tetragonal Ti3Pd12Al (P4/mmm, No. 123) by r2SCAN => zz component of the Al electric-field-gradient tensor in its principal axis system 0.07 ×10²¹ V/m², EFG asymmetry parameter η at the Al site 0.00, Al quadrupolar coupling constant CQ (absolute value) 0.258 MHz, max. NQR freq. (Al) 0.077 MHz
C12H5CrF10O2P (P-1) by r²SCAN+rVV10 => zz component of the Cr electric-field-gradient tensor in its principal axis system 4.42 ×10²¹ V/m², EFG asymmetry parameter η at the Cr site 0.37, Cr quadrupolar coupling constant CQ (absolute value) 16.0 MHz, max. NQR freq. (Cr) 8.20 MHz, zz component of the P electric-field-gradient tensor in its principal axis system -10.2 ×10²¹ V/m², EFG asymmetry parameter η at the P site 0.22
cubic Ba4CaB3N6 (Im-3m, No. 229) by r2SCAN => zz component of the Ba electric-field-gradient tensor in its principal axis system -5.61 ×10²¹ V/m², EFG asymmetry parameter η at the Ba site 0.00, Ba quadrupolar coupling constant CQ (absolute value) 32.0 MHz, max. NQR freq. (Ba) 16.0 MHz, zz component of the Ca electric-field-gradient tensor in its principal axis system 0.00 ×10²¹ V/m², zz component of the B electric-field-gradient tensor in its principal axis system -3.26 ×10²¹ V/m²
monoclinic NbPd2Se3 (P2_1/m, No. 11) by r²SCAN+rVV10 => zz component of the Nb electric-field-gradient tensor in its principal axis system -2.73 ×10²¹ V/m², EFG asymmetry parameter η at the Nb site 0.90, Nb quadrupolar coupling constant CQ (absolute value) 21.1 MHz, max. NQR freq. (Nb) 3.28 MHz
hexagonal LiScGe (P-62m, No. 189) by r2SCAN => zz component of the Li electric-field-gradient tensor in its principal axis system 0.04 ×10²¹ V/m², zz component of the Sc electric-field-gradient tensor in its principal axis system 3.05 ×10²¹ V/m², EFG asymmetry parameter η at the Sc site 0.41, Sc quadrupolar coupling constant CQ (absolute value) 16.2 MHz, max. NQR freq. (Sc) 3.41 MHz
tetragonal P4S3I2 (I-42d, No. 122) by r²SCAN+rVV10 => zz component of the I electric-field-gradient tensor in its principal axis system 92.5 ×10²¹ V/m², EFG asymmetry parameter η at the I site 0.14, I quadrupolar coupling constant CQ (absolute value) 1538 MHz, max. NQR freq. (I) 460 MHz
trigonal Ge2Sb2Se5 (P-3m1, No. 164) by r²SCAN+rVV10 => zz component of the Ge electric-field-gradient tensor in its principal axis system 0.121 ×10²¹ V/m², EFG asymmetry parameter η at the Ge site 0.00, Ge quadrupolar coupling constant CQ (absolute value) 0.572 MHz, max. NQR freq. (Ge) 0.095 MHz, zz component of the Sb electric-field-gradient tensor in its principal axis system -1.56 ×10²¹ V/m², EFG asymmetry parameter η at the Sb site 0.00
orthorhombic CsCaPuF6 (Imma, No. 74) by r²SCAN+U => zz component of the Cs electric-field-gradient tensor in its principal axis system -6.41 ×10²¹ V/m², EFG asymmetry parameter η at the Cs site 0.81, Cs quadrupolar coupling constant CQ (absolute value) 0.531 MHz, max. NQR freq. (Cs) 0.106 MHz, zz component of the Ca electric-field-gradient tensor in its principal axis system -3.44 ×10²¹ V/m², EFG asymmetry parameter η at the Ca site 0.36
Pd7ZnAs2 (I4/mmm) by r2SCAN => zz component of the Zn electric-field-gradient tensor in its principal axis system -0.36 ×10²¹ V/m², EFG asymmetry parameter η at the Zn site 0.00, Zn quadrupolar coupling constant CQ (absolute value) 1.06 MHz, max. NQR freq. (Zn) 0.319 MHz, zz component of the As electric-field-gradient tensor in its principal axis system -2.42 ×10²¹ V/m², EFG asymmetry parameter η at the As site 0.00
monoclinic Ba4SrAu4 (C2/m, No. 12) by r2SCAN => zz component of the Sr electric-field-gradient tensor in its principal axis system 0.20 ×10²¹ V/m², EFG asymmetry parameter η at the Sr site 0.17, Sr quadrupolar coupling constant CQ (absolute value) 1.45 MHz, max. NQR freq. (Sr) 0.241 MHz
orthorhombic CaY2Ge4O12 (Cmme, No. 67) by r2SCAN => zz component of the Ca electric-field-gradient tensor in its principal axis system 6.01 ×10²¹ V/m², EFG asymmetry parameter η at the Ca site 0.32, Ca quadrupolar coupling constant CQ (absolute value) 5.93 MHz, max. NQR freq. (Ca) 1.26 MHz, zz component of the Ge electric-field-gradient tensor in its principal axis system -10.8 ×10²¹ V/m², EFG asymmetry parameter η at the Ge site 0.51
hexagonal LiYGa4 (P-6m2, No. 187) by r2SCAN => zz component of the Li electric-field-gradient tensor in its principal axis system 0.00 ×10²¹ V/m², zz component of the Y electric-field-gradient tensor in its principal axis system 0.55 ×10²¹ V/m², EFG asymmetry parameter η at the Y site 0.00
trigonal SrYAu2Ga2 (P-3m1, No. 164) by r2SCAN => zz component of the Ga electric-field-gradient tensor in its principal axis system 13.3 ×10²¹ V/m², EFG asymmetry parameter η at the Ga site 0.00, Ga quadrupolar coupling constant CQ (absolute value) 54.8 MHz, max. NQR freq. (Ga) 27.4 MHz
C11H11ClN2O4 (P21) by r²SCAN+rVV10 => zz component of the Cl electric-field-gradient tensor in its principal axis system 34.7 ×10²¹ V/m², EFG asymmetry parameter η at the Cl site 0.13, Cl quadrupolar coupling constant CQ (absolute value) 68.6 MHz, max. NQR freq. (Cl) 34.4 MHz
orthorhombic CaLaAgSi3 (Fmmm, No. 69) by r2SCAN => zz component of the Ca electric-field-gradient tensor in its principal axis system -0.13 ×10²¹ V/m², EFG asymmetry parameter η at the Ca site 0.49, Ca quadrupolar coupling constant CQ (absolute value) 0.131 MHz, max. NQR freq. (Ca) 0.027 MHz, zz component of the La electric-field-gradient tensor in its principal axis system 1.82 ×10²¹ V/m², EFG asymmetry parameter η at the La site 0.57
hexagonal Sr2CaAg6 (P6/mmm, No. 191) by r2SCAN => zz component of the Ca electric-field-gradient tensor in its principal axis system -0.51 ×10²¹ V/m², EFG asymmetry parameter η at the Ca site 0.00, Ca quadrupolar coupling constant CQ (absolute value) 0.502 MHz, max. NQR freq. (Ca) 0.108 MHz, zz component of the Ag electric-field-gradient tensor in its principal axis system 7.81 ×10²¹ V/m², EFG asymmetry parameter η at the Ag site 0.29